Q: What does r2SCAN give for Ga<sub>2</sub>CrTa<sub>3</sub>C<sub>2</sub> (space group P3m1)?
A: The sizes of spin moments (with spin-orbit coupling, Cr) is 2.04 μB.

Q: What does r2SCAN+rVV10 give for Pa<sub>3</sub>Tl<sub>4</sub>LiSe<sub>8</sub> (space group R-3m)?
A: The sizes of spin moments (with spin-orbit coupling, Pa) is 0.96 μB.

Q: What does r2SCAN give for CoUSbH<sub>2</sub> (space group P6<sub>3</sub>/mmc)?
A: The sizes of spin moments (with spin-orbit coupling, U) is 2.01 μB and the sizes of spin moments (with spin-orbit coupling, Co) is 0.18 μB.

Q: What does r2SCAN give for Co<sub>9</sub>ThSi<sub>2</sub> (space group I4<sub>1</sub>/amd)?
A: The sizes of spin moments (with spin-orbit coupling, Th) is 0.23 μB, the sizes of spin moments (with spin-orbit coupling, Co) is 1.58 μB and the net spin moment (with spin-orbit coupling) is 12.59 μB per formula unit.

Q: What does r2SCAN+U give for PuKRb<sub>2</sub>F<sub>6</sub> (space group C2/m)?
A: The sizes of spin moments (with spin-orbit coupling, Pu) is 4.22 μB and the net spin moment (with spin-orbit coupling) is 4.86 μB per formula unit.

Q: What does r2SCAN give for NpUN<sub>2</sub> (space group R-3m)?
A: The sizes of spin moments (with spin-orbit coupling, U) is 0.93 μB and the sizes of spin moments (with spin-orbit coupling, Np) is 2.64 μB.

Q: What does r2SCAN+U give for PuIn<sub>2</sub>Cs<sub>3</sub>Br<sub>9</sub> (space group C2/m)?
A: The sizes of spin moments (with spin-orbit coupling, Pu) is 4.66 μB.

Q: What does r2SCAN+rVV10 give for Pa<sub>2</sub>RbSe<sub>5</sub> (space group Immm)?
A: The sizes of spin moments (with spin-orbit coupling, Pa) is 0.45 μB.

Task: estimate the r2SCAN result for Bi2AmO4At (space group P4/mmm).
Answer: sizes of spin moments (with spin-orbit coupling, Am) 5.33 μB

Q: What does r2SCAN+rVV10 give for HfU<sub>2</sub>Rb<sub>3</sub>Te<sub>6</sub> (space group C2/m)?
A: The sizes of spin moments (with spin-orbit coupling, U) is 2.64 μB and the sizes of spin moments (with spin-orbit coupling, Hf) is 0.37 μB.

Task: estimate the r2SCAN+U result for PuZn<sub>3</sub>Cs<sub>2</sub>F<sub>12</sub> (space group C2/m).
Answer: sizes of spin moments (with spin-orbit coupling, Pu) 3.37 μB and net spin moment (with spin-orbit coupling) 3.86 μB per formula unit

Q: What does r2SCAN give for OsAgCl<sub>6</sub> (space group P4<sub>2</sub>/m)?
A: The sizes of spin moments (with spin-orbit coupling, Os) is 1.49 μB.

Q: What does r2SCAN give for NpCoKN<sub>3</sub> (space group P-1)?
A: The sizes of spin moments (with spin-orbit coupling, Co) is 1.24 μB and the sizes of spin moments (with spin-orbit coupling, Np) is 1.33 μB.

Task: estimate the r2SCAN+U result for PuSb<sub>4</sub>O<sub>12</sub> (space group Im-3).
Answer: sizes of spin moments (with spin-orbit coupling, Pu) 3.68 μB and net spin moment (with spin-orbit coupling) 3.87 μB per formula unit

Q: What does r2SCAN+rVV10 give for NpNaCsBr<sub>6</sub> (space group P-31c)?
A: The sizes of spin moments (with spin-orbit coupling, Np) is 2.82 μB and the net spin moment (with spin-orbit coupling) is 2.88 μB per formula unit.

Q: What does r2SCAN give for IrHg<sub>2</sub>Na<sub>3</sub>O<sub>6</sub> (space group C2/m)?
A: The sizes of spin moments (with spin-orbit coupling, Ir) is 0.75 μB.

Task: estimate the r2SCAN+rVV10 result for PuNp<sub>2</sub>K<sub>3</sub>Se<sub>6</sub> (space group C2/m).
Answer: sizes of spin moments (with spin-orbit coupling, Np) 3.59 μB, sizes of spin moments (with spin-orbit coupling, Pu) 4.71 μB and net spin moment (with spin-orbit coupling) 12.61 μB per formula unit

Task: estimate the r2SCAN result for CrCs<sub>2</sub>Te<sub>3</sub>O<sub>12</sub> (space group R-3m).
Answer: sizes of spin moments (with spin-orbit coupling, Cr) 1.64 μB

Q: What does r2SCAN give for Ni5Ir2Ga (space group Fmmm)?
A: The sizes of spin moments (with spin-orbit coupling, Ni) is 0.56 μB, the sizes of spin moments (with spin-orbit coupling, Ir) is 0.44 μB and the net spin moment (with spin-orbit coupling) is 3.47 μB per formula unit.

Q: What does r2SCAN give for PtRhNi<sub>2</sub> (space group I4/mmm)?
A: The sizes of spin moments (with spin-orbit coupling, Ni) is 0.96 μB, the sizes of spin moments (with spin-orbit coupling, Rh) is 0.85 μB, the sizes of spin moments (with spin-orbit coupling, Pt) is 0.40 μB and the net spin moment (with spin-orbit coupling) is 3.00 μB per formula unit.

Q: What does r2SCAN give for Sn<sub>2</sub>IrNiSr (space group I-4m2)?
A: The sizes of spin moments (with spin-orbit coupling, Ni) is 0.43 μB and the sizes of spin moments (with spin-orbit coupling, Ir) is 0.16 μB.

Task: estimate the r2SCAN+U+rVV10 result for AuMn<sub>2</sub>Br<sub>8</sub> (space group C2/m).
Answer: sizes of spin moments (with spin-orbit coupling, Mn) 4.27 μB and net spin moment (with spin-orbit coupling) 9.01 μB per formula unit

Q: What does r2SCAN give for MgScSb (space group P4/nmm)?
A: The sizes of spin moments (with spin-orbit coupling, Sc) is 0.38 μB and the net spin moment (with spin-orbit coupling) is 0.56 μB per formula unit.

Task: estimate the r2SCAN+U result for UIn<sub>2</sub>RbBr<sub>6</sub> (space group R3).
Answer: sizes of spin moments (with spin-orbit coupling, U) 2.68 μB and net spin moment (with spin-orbit coupling) 2.90 μB per formula unit